Calculated properties

With r²SCAN+U, we obtain for NbCoRa2O6 [I4/mmm] (remark: One compound that might be among its lowest competing phases, Ra8Co7O21 (structure by analogy, space group Fdd2, with 72 atoms in its primitive cell), went uncalculated, so the energy above the hull may be too low) a hull distance of 42 meV per atom.

With r2SCAN, we obtain for γ-lead tetragermanate a hull distance of 19 meV per atom, an atomization energy per atom of 4.87 eV/atom, a crystal density of 5.97 g/cm^3 and a ΔE_f with SOC of -1.712 eV/atom. Experimentally, PbGe4O9 (otjisumeite) has a density of 5.77 g/cm³ (single crystal, calculated from X-ray cell).

Calculations on PdCoLa2O6 [P21/c] with r²SCAN+U yield a hull distance of 0.0 meV per atom and a crystal density of 7.19 g/cm^3.

Calculations on C14H28MnN2O12S2 [P-1] with r²SCAN+rVV10 yield a hull distance of 114 meV per atom, an atomization energy per atom of 4.46 eV/atom and a crystal density of 1.65 g/cm^3.

Calculations on barium diselenide [Cm] with r²SCAN+rVV10 yield a hull distance of 145 meV per atom, an atomization energy per atom of 4.04 eV/atom and a crystal density of 4.58 g/cm^3. In the lab, BaSe2 (ThC2 type, C2/c) shows a density of 4.94 g/cm³ (X-ray diffraction).

With r2SCAN, we obtain for hafnium(IV) oxide [Pmn21] a hull distance of 41 meV per atom, an atomization energy per atom of 7.78 eV/atom, a crystal density of 10.45 g/cm^3 and a ΔE_f with SOC of -3.755 eV/atom. When HfO2 (monoclinic, P21/c) is measured, the formation enthalpy is -1144.7 kJ/mol (298 K). When HfO2 (phase not stated) is measured, the cohesive energy is 7.815 eV per atom (heats of formation). When HfO2 (tetragonal, P42/nmc) is measured, the density is 10.01 g/cm³ (theoretical density).

With r²SCAN+rVV10, we obtain for HgNa4I4 [I4/m] a hull distance of 104 meV per atom, an atomization energy per atom of 2.44 eV/atom, a crystal density of 4.11 g/cm^3 and a ΔE_f with SOC of -1.182 eV/atom.

With r²SCAN+U, we obtain for VAlNaF6 [P-31c] a hull distance of 16 meV per atom and a crystal density of 3.24 g/cm^3.

With r²SCAN+U, we obtain for NiZnK2F6 [Fm-3m] a hull distance of 3 meV per atom and a crystal density of 4.02 g/cm^3.

With r²SCAN+rVV10, we obtain for TlSeO2F [P21/m] a hull distance of 2 meV per atom, an atomization energy per atom of 3.53 eV/atom, a crystal density of 5.90 g/cm^3 and a ΔE_f with SOC of -1.165 eV/atom.

With r²SCAN+rVV10, we obtain for AuHF6 [C2] a hull distance of 0.0 meV per atom, an atomization energy per atom of 2.59 eV/atom, a crystal density of 5.56 g/cm^3 and a ΔE_f with SOC of -1.188 eV/atom.

With r²SCAN+rVV10, we obtain for Cs2AcBiSe4 [P2/m] a hull distance of 11 meV per atom, an atomization energy per atom of 3.85 eV/atom, a crystal density of 5.89 g/cm^3 and a ΔE_f with SOC of -1.463 eV/atom.

With r2SCAN, we obtain for RbCuSe2O8 [C2/m] a hull distance of 50 meV per atom, an atomization energy per atom of 3.55 eV/atom and a crystal density of 3.91 g/cm^3.

With r²SCAN+rVV10, we obtain for PuRb2I4Br2 [C2/m] a hull distance of 23 meV per atom, an atomization energy per atom of 3.13 eV/atom, a crystal density of 4.91 g/cm^3 and a ΔE_f with SOC of -1.565 eV/atom.

With r²SCAN+U, we obtain for SnMnMg30O32 [P4/mmm] a hull distance of 69 meV per atom, a crystal density of 3.80 g/cm^3 and a ΔE_f with SOC of -2.896 eV/atom.

Calculations on TaTl2KCl8 [P-1] with r²SCAN+rVV10 yield a hull distance of 58 meV per atom, an atomization energy per atom of 3.63 eV/atom, a crystal density of 4.24 g/cm^3 and a ΔE_f with SOC of -1.563 eV/atom.

Calculations on NaGdTiO4 [Pbcm] with r2SCAN yield a hull distance of 13 meV per atom, an atomization energy per atom of 6.24 eV/atom and a crystal density of 5.49 g/cm^3.

With r2SCAN, we obtain for Tl2ThU3O12 [R-3m] a hull distance of 77 meV per atom, an atomization energy per atom of 6.34 eV/atom, a crystal density of 6.90 g/cm^3 and a ΔE_f with SOC of -2.994 eV/atom.

With r2SCAN, we obtain for Zn2SnTa2O8 [C2/c] a hull distance of 73 meV per atom, an atomization energy per atom of 5.78 eV/atom, a crystal density of 7.48 g/cm^3 and a ΔE_f with SOC of -2.324 eV/atom.

Calculations on In2I2Br [P1] with r²SCAN+rVV10 yield a hull distance of 73 meV per atom, an atomization energy per atom of 2.53 eV/atom, a crystal density of 4.66 g/cm^3 and a ΔE_f with SOC of -0.581 eV/atom.

With r²SCAN+rVV10, we obtain for C21H14N2OS [P-1] a hull distance of 220 meV per atom, an atomization energy per atom of 5.39 eV/atom and a crystal density of 1.45 g/cm^3.

With r2SCAN, we obtain for NdHo3S6 [P21/m] (remark: 4f levels left out) a hull distance of 0.0 meV per atom and a crystal density of 5.90 g/cm^3.

With r²SCAN+rVV10, we obtain for PtPdBr6 [P-31m] a hull distance of 37 meV per atom, an atomization energy per atom of 2.74 eV/atom, a crystal density of 5.73 g/cm^3 and a ΔE_f with SOC of -0.308 eV/atom.

With r2SCAN, we obtain for Cs2SiO6H6 [R-3] a hull distance of 75 meV per atom, an atomization energy per atom of 4.07 eV/atom and a crystal density of 3.49 g/cm^3.